{"formula": "Ca3Ag2Sn2P4", "sg": "P-3m1", "xc": "r2SCAN+rVV10", "net magnetic moment [μB/formula unit]": 0.00}
{"formula": "rhombohedral Sn3S5", "sg": "R3m, #160", "xc": "HSE06+D3", "net magnetic moment [μB/formula unit]": 0.00}
{"formula": "hexagonal LaBr3", "xc": "r2SCAN", "net magnetic moment [μB/formula unit]": 0.00}
{"formula": "tetragonal Cs2MnCl4", "sg": "I4/mmm, #139", "xc": "LDA+U", "remark": "not the ground state", "net magnetic moment [μB/formula unit]": 5.00}